Computed values

Fr₂KAsH₂F₄ [#139] / PBEsol / volume of the conventional unit cell (Z = 2): 393.7 Å³
Sr₂ZrHfO₆ [#87] / PBEsol / volume of the conventional unit cell: 270.5 Å³ / number of formula units Z: 2